Simulation summary

According to MACE-MPA-0 (machine-learned potential), Mg$_2$Sb$_3$AsO$_{12}$ in Cmm2 has a volume of the conventional unit cell (Z = 2) of 400.9 Å³.